DFT results

formula, space group, case, functional, median speed (heat carriers along the best direction) [km/s], median lifetime (heat carriers along the best direction) [ps]
AlSbO4, Cmmm, at 600 K, r²SCAN, 4.2, 3.5